At the r²SCAN + SOC level, monoclinic CrAu8Zn2 [C2/m] shows a theoretical maximum energy product of 13 kJ/m³ and a spin magnetisation of 0.26 T.